DFT results

With r2SCAN, we obtain for the potassium neodymium tetraphosphate (010) surface (P21, monoclinic) (remark: perhaps lowered by a distortion) a surface energy per unit area of 0.85 J/m^2.

Calculations on ZnPt3O7 (zinc platinum oxide) (Pnma, orthorhombic) with r2SCAN yield an atomic volume of 12.5 A^3/atom.

With r2SCAN, we obtain for the Mn-Ni-Zn compound MnNi6Zn5 (Cmmm, orthorhombic) an atomic volume of 11.7 A^3/atom.

With LAK, we obtain for TaTi3C2Ge2 (Pmm2, orthorhombic) (+1.6% uniaxial strain along [001]) an atomic volume of 14.8 A^3/atom.